Simulation summary

1. Mn2Ru (P63/mmc): r²SCAN number of electrons in occupied 3d states per Mn atom 5.7, band center ε_3d − EF of occupied Mn states -2.92 eV, number of electrons in occupied 4d states per Ru atom 7.4, band center ε_4d − EF of occupied Ru states -2.64 eV
2. In5Ga2 (P-1): r²SCAN number of electrons in occupied 4p states per Ga atom 2.1, band center ε_4p − EF of occupied Ga states -3.57 eV